Compound, Space group, Method, E_f [eV/atom]
triclinic Ir2SrO5, "P-1, No. 2", DFT (r2SCAN), -1.45